Simulation summary

compound & space group & system & method & cleavage energy [meV/Å²] & tensile surface stress averaged over directions [N/m] \\
\hline
Y2C & P-3m1 & (0001) surface plane, outermost layer Y, subsurface C & r²SCAN+rVV10 & 108.6 & 0.1 \\